DFT results

Q: What does the RPA on parting layers (on PBEsol's orbitals, with r2SCAN+rVV10's spacing and relaxation) give for CdC4N2H4Cl2 [C2/m]?
A: The RPA exfoliation energy is 16.7 meV/Å².